Compound, Symmetry, Case, Theory, Remark, Result
Pt3TeS5, Cm, +3% uniaxial strain along [010], vdW-DF-C09, -, "near-Fermi-level density of states (DOS, window half-width ≈ 0.2 eV) 0.167 states/eV per atom; E(ε) − E(0) 7.692 meV per atom; uniaxial stress (tension positive) 4.351 GPa"
hexagonal HfWCS, #187, -, r²SCAN, -, "near-Fermi-level density of states (DOS, window half-width ≈ 0.2 eV) 0.406 states/eV per atom"
tetragonal Lu₂AsO₂, #139, -, r²SCAN, -, "near-Fermi-level density of states (DOS, window half-width ≈ 0.2 eV) 0.141 states/eV per atom; arithmetic mean of the Voigt and Reuss shear moduli 29.71 GPa; modulus of elasticity (Hill average) 80.13 GPa; second-order elastic constant C11 168.5 GPa; second-order elastic constant C12 84.90 GPa; second-order elastic constant C13 34.25 GPa"
tetragonal Mn₄Fe₂GeSi, #115, external pressure of 4 GPa, AM05, doubtful, "near-Fermi-level density of states (DOS, window half-width ≈ 0.2 eV) 0.447 states/eV per atom; spin polarisation near the Fermi level 74.96 %; largest local magnetic moment (spin contribution) 2.559 μ_B"
tetragonal Ti₄CoPd, #123, "(110) slab, 8.5-Å-thick slab", HSE06, -, "near-Fermi-level density of states (DOS, window half-width ≈ 0.2 eV) 0.474 states/eV per atom; spin polarisation near the Fermi level 0.71 %; largest local magnetic moment (spin contribution) 1.762 μ_B"
VFeRhPt, Pmmm, -, OFR2, doubtful, "near-Fermi-level density of states (DOS, window half-width ≈ 0.2 eV) 0.501 states/eV per atom; mean Fermi velocity ⟨vF⟩ 3.856 10⁵ m/s; spin polarisation near the Fermi level -63.16 %; largest local magnetic moment (spin contribution) 2.657 μ_B"
Ta2Ti5, I4/mmm, -, PBEsol, -, "near-Fermi-level density of states (DOS, window half-width ≈ 0.2 eV) 1.922 states/eV per atom"
tetragonal Zr₈Pt, #139, in the Ta₈Pt lattice, PBEsol, -, "near-Fermi-level density of states (DOS, window half-width ≈ 0.2 eV) 1.314 states/eV per atom"
cubic IrGe₂, #225, -, HISS+SOC, -, "near-Fermi-level density of states (DOS, window half-width ≈ 0.2 eV) 0.371 states/eV per atom; mean Fermi velocity ⟨vF⟩ 7.291 10⁵ m/s"
NbWRuNi5, Pmm2, -, optPBE-vdW, -, "near-Fermi-level density of states (DOS, window half-width ≈ 0.2 eV) 1.251 states/eV per atom"
rhombohedral TiCr₄Mo₂, #166, -, SG4, -, "near-Fermi-level density of states (DOS, window half-width ≈ 0.2 eV) 0.556 states/eV per atom"
HfW3B4, Pmm2, -, rev-vdW-DF2, -, "near-Fermi-level density of states (DOS, window half-width ≈ 0.2 eV) 0.331 states/eV per atom"
ScTiS, P4/nmm, -, r²SCAN, -, "near-Fermi-level density of states (DOS, window half-width ≈ 0.2 eV) 0.515 states/eV per atom; spin polarisation near the Fermi level -36.57 %; largest local magnetic moment (spin contribution) 0.632 μ_B; direction-averaged Drude plasma frequency 2.345 eV; basal-plane Drude plasma energy ħω_p 2.598 eV; ωp ∥ c 1.734 eV"
hexagonal Mg₆PtGa₂, #189, "(101̄0) slab, 20.1-Å-thick slab", HSE06, -, "near-Fermi-level density of states (DOS, window half-width ≈ 0.2 eV) 0.354 states/eV per atom"
trigonal DyFe₂O₆, #162, -, TASK, -, "near-Fermi-level density of states (DOS, window half-width ≈ 0.2 eV) 0.565 states/eV per atom; spin polarisation near the Fermi level 99.76 %; largest local magnetic moment (spin contribution) 4.870 μ_B"
Zr2SiAsTe2, P-4m2, +2.25% biaxial strain in the (001) plane, HSE06+D3(BJ), doubtful: it relaxed to a cell whose proportions differ from the given one's by over 8%, "near-Fermi-level density of states (DOS, window half-width ≈ 0.2 eV) 0.183 states/eV per atom; E(ε) − E(0) 2.681 meV per atom; direction-averaged in-plane stress σip (positive for tension) -0.134 GPa"
rhombohedral Hf₄N₃, #166, "under biaxial strain of +3% in the (0001) plane, other dimensions fixed", r²SCAN, -, "near-Fermi-level density of states (DOS, window half-width ≈ 0.2 eV) 0.306 states/eV per atom; E(ε) − E(0) 39.75 meV per atom; direction-averaged in-plane stress σip (positive for tension) 15.45 GPa"
tetragonal Zr₃Mn₂Zn, #123, "(110) slab, 6.8-Å-thick slab", WC, -, "near-Fermi-level density of states (DOS, window half-width ≈ 0.2 eV) 1.083 states/eV per atom; spin polarisation near the Fermi level -39.76 %; largest local magnetic moment (spin contribution) 2.213 μ_B"
tetragonal NbCoSe₂, #115, "under biaxial strain of +3.6% in the (001) plane, other dimensions fixed", rVV10+SOC, -, "near-Fermi-level density of states (DOS, window half-width ≈ 0.2 eV) 0.841 states/eV per atom; largest local magnetic moment (spin contribution) 0.881 μ_B; maximum absolute local orbital moment 0.037 μ_B"
tetragonal TaNbCrRu, #99, -, BEEF-vdW, -, "near-Fermi-level density of states (DOS, window half-width ≈ 0.2 eV) 0.429 states/eV per atom; mean Fermi velocity ⟨vF⟩ 3.620 10⁵ m/s"
tetragonal CuTi₄Al₅, #123, +0.75% [001]/[110] shear strain, optB88-vdW, -, "near-Fermi-level density of states (DOS, window half-width ≈ 0.2 eV) 0.734 states/eV per atom"
tetragonal PtNi₄, #87, "uniaxially strained by -4.5% along [110], zero transverse strain", HSE06, -, "near-Fermi-level density of states (DOS, window half-width ≈ 0.2 eV) 0.357 states/eV per atom; spin polarisation near the Fermi level -40.51 %; largest local magnetic moment (spin contribution) 0.994 μ_B; E(ε) − E(0) 25.75 meV per atom; uniaxial stress (tension positive) -15.88 GPa"
orthorhombic Zr₃Ti₂N₅, #71, "(010) slab, 6.7-Å-thick slab", PBEsol, doubtful, "near-Fermi-level density of states (DOS, window half-width ≈ 0.2 eV) 0.444 states/eV per atom"
tetragonal SrCu₂Si₂, #139, "(100) slab, 6.2-Å-thick slab", SOGGA, doubtful, "near-Fermi-level density of states (DOS, window half-width ≈ 0.2 eV) 0.474 states/eV per atom"